Computed values

HfV2S2Se3Te (Cm) | HSE06+D3(BJ) | cell volume (18 atoms): 361.2 Å³
In4PAsSb2 (Fmm2, no. 42) | r2SCAN | unit cell volume: 992.7 Å³ | number of atoms in the cell: 32 | volume per atom: 31.02 Å³
spinel CdGa2O4 (Fd-3m) | r2SCAN | volume of the conventional unit cell: 639.0 Å³ | number of formula units Z: 8
Zn2HgP6F6 (C2/m, no. 12) | vdW-DF3-opt1 | cell volume V (Z = 2): 472.4 Å³